Computed values

[r²SCAN] O10 Sn4 Ti1 (space group P-42_1m, #113), temperature: 300: c-axis lattice thermal conductivity at 300 K from the Boltzmann transport equation with r2SCAN = 4.64 W/(m·K)
[r2SCAN+rVV10] Sc2HfS5 (space group C2/m), temperature: 300: c-axis lattice thermal conductivity at 300 K from the Boltzmann transport equation with r2SCAN = 5.65 W/(m·K)
[r²SCAN] B2 Be2 O5 (space group Cmc2_1, #36), temperature: 300: c-axis lattice thermal conductivity at 300 K from the Boltzmann transport equation with r2SCAN = 87.53 W/(m·K)
[r²SCAN] ordered Ge0.875Si0.125O2 (space group Immm, #71), temperature: 300: c-axis lattice thermal conductivity at 300 K from the Boltzmann transport equation with r2SCAN = 36.02 W/(m·K)
[r2SCAN+rVV10] Mo2 S4 Se2 Si1 (space group P-3m1, #164), temperature: 300: c-axis lattice thermal conductivity at 300 K from the Boltzmann transport equation with r2SCAN = 1.22 W/(m·K)
[r²SCAN] Be4 Hg1 Te5 (space group I-4m2, #119), temperature: 300: c-axis lattice thermal conductivity at 300 K from the Boltzmann transport equation with r2SCAN = 1.40 W/(m·K)
[r2SCAN+rVV10] ordered GeTe0.75S0.25 (space group R-3m, #166), temperature: 300: c-axis lattice thermal conductivity at 300 K from the Boltzmann transport equation with r2SCAN = 0.59 W/(m·K)
[r2SCAN+rVV10] NaSbI4 (space group P2/c), temperature: 300: c-axis lattice thermal conductivity at 300 K from the Boltzmann transport equation with r2SCAN = 0.85 W/(m·K)
[r2SCAN+rVV10] Hg1 In2 S4 (space group Fd-3m, #227), temperature: 300: c-axis lattice thermal conductivity at 300 K from the Boltzmann transport equation with r2SCAN = 1.76 W/(m·K)
[r²SCAN] Er2 O2 Te1 (space group C2/c, #15), temperature: 300: c-axis lattice thermal conductivity at 300 K from the Boltzmann transport equation with r2SCAN = 7.18 W/(m·K)
[r²SCAN] B2 Mg1 O6 Zr1 (space group R-3, #148), temperature: 300: c-axis lattice thermal conductivity at 300 K from the Boltzmann transport equation with r2SCAN = 7.76 W/(m·K)